NbO4Ru in Cmmm, #65 by mBEEF => cell volume 133.9 Å³, number of formula units Z 2